Cu2MgSiS4 in Pmn21 was studied in DFT-r2SCAN, where its rigidity modulus equals 31 GPa and its Young's modulus of elasticity equals 83 GPa.